Calculated properties

When Ca5Sn3F (space group I4/mcm) is calculated with DFT-r2SCAN, the N(E_F) is 0.58 per eV per atom.

We ran DFT-r2SCAN on Ir9 Ta2 Zr1 (space group P4/mmm) and found that its N(E_F) is 0.40 per eV per atom.

When Mo1 P1 Ti1 (space group P6̄2m) is calculated with DFT-r2SCAN, the N(E_F) is 0.34 per eV per atom.

When K1 Se3 Ta1 (space group P6₃mc) is calculated with r2SCAN+rVV10, the N(E_F) is 0.12 per eV per atom.

We ran DFT-r2SCAN on Ag1 Ga2 In1 (space group P2₁/m) and found that its N(E_F) is 0.35 per eV per atom.

When Sc5NiPd4 (space group P4/mmm) is calculated with DFT-r2SCAN, the N(E_F) is 0.60 per eV per atom.

We ran DFT-r2SCAN on Ge3 Pt1 Y2 (space group Fmmm) and found that its N(E_F) is 0.43 per eV per atom.

We ran DFT-r2SCAN on B6 Ru8 Y3 (space group Fmmm) and found that its N(E_F) is 0.63 per eV per atom.

We ran DFT-r2SCAN on Nb8V2W (space group C2/m) and found that its N(E_F) is 1.06 per eV per atom.